DFT results

ScCu2GaO4 (space group P-3m1) / MACE-MPA-0 (machine-learned potential) / unit cell volume 99.35 Å³ / number of atoms in the cell 8
SrNiGa2 (space group #63) / r2SCAN meta-GGA / unit cell volume 321.0 Å³ / number of formula units Z 4
CuRuO4 (space group Pnc2) / r2SCAN meta-GGA / unit cell volume (12 atoms) 119.8 Å³
LaCu4Zn2 (space group #139) / r²SCAN+rVV10 / unit cell volume (Z = 2) 211.2 Å³
MgCd2ZnO4 (space group #38) / SG4 / unit cell volume 223.0 Å³ / number of formula units Z 2 / volume per atom 13.94 Å³
TiTcSn4 (space group #140) / r2SCAN meta-GGA / unit cell volume (Z = 4) 509.3 Å³
Ni2Pt3 (space group #139) / r2SCAN meta-GGA / unit cell volume 135.7 Å³ / number of atoms in the cell 10
ZnMnSSe (space group #160) / PET-OMat-S (machine-learned potential) (remark: not the ground state) / unit cell volume (hexagonal axes, 12 atoms) 220.7 Å³
RbPdPu2S4 (space group Cmcm) / r2SCAN meta-GGA / unit cell volume (32 atoms) 788.8 Å³
AuAg2In (space group #156) / DFT (PBE) / unit cell volume (4 atoms) 77.54 Å³ / volume per atom 19.39 Å³
BeAu2SnS4 (space group #82) / DFT (PBEsol) / unit cell volume 325.5 Å³ / number of atoms in the cell 16
MoVSe4 (space group #65) / DFT (PBE) / unit cell volume 253.9 Å³ / number of atoms in the cell 12
Tb2Fe17C (space group #12) / r2SCAN meta-GGA / unit cell volume 530.8 Å³ / number of formula units Z 2
C5H5NO3S (space group #14) / r²SCAN+rVV10 / unit cell volume 565.4 Å³ / number of formula units Z 4 / volume per atom 9.424 Å³
Fr2NaGaF6 (space group #225) / PET-MAD-S 1.6 (machine-learned potential) / unit cell volume 704.2 Å³ / number of formula units Z 4
RuPdSi2 (space group #123) / PET-OMat-S (machine-learned potential) / unit cell volume (4 atoms) 53.97 Å³ / volume per atom 13.49 Å³